Computed values

compound  space group  method  plasma frequency ωp [eV]  root mean square (RMS) electron velocity on the Fermi surface [×10⁵ m/s]  ρ0 × λ [×10⁻¹⁶ Ω m²]  minimum plasma frequency [eV]  ωp,max [eV]  ρλ product along the best axis [×10⁻¹⁶ Ω m²]
InZn₄Ba₅  P4/mmm, #123  DFT (r2SCAN)  4.09  5.75  17.6  3.67  4.28  15.6